Simulation summary

ZnBe2Te3 [Cc, monoclinic]; DFT-r2SCAN; calculated density 5.27 g/cm3; formation energy with respect to competing phases 10 meV/atom; cohesive energy per atom 3.14 eV per atom